First-principles data

| crystal | space group | theory | specific heat capacity at 300 K [J/(g K)] |
|---|---|---|---|
| zinc orthotitanate | No. 95 | r²SCAN | 0.573 |
| LaO6Y3 | No. 206 | r²SCAN | 0.415 |
| AlCuSeTe | No. 9 | r²SCAN | 0.316 |
| lanthanum oxyorthosilicate | No. 15 | r²SCAN | 0.392 |
| Mg2O4V | No. 141 | r2SCAN+U | 0.793 |
| ferroelectric LiNbO3 | R3c | r²SCAN | 0.653 |
| SnNb2O6 | C2/c | r²SCAN | 0.439 |
| LuVO3 | Pnma | r2SCAN+U | 0.355 |
| CdZn3S4 | P-43m | r²SCAN | 0.418 |
| CuMgO4V | No. 63 | r²SCAN | 0.671 |
| AlCuSSe | No. 9 | r²SCAN | 0.447 |
| γ-orthorhombic boron | - | r²SCAN | 1.06 |
| monazite lanthanum orthophosphate | - | r²SCAN | 0.439 |
| ThCr2Si2-type BaRh2As2 | I4/mmm | r²SCAN | 0.251 |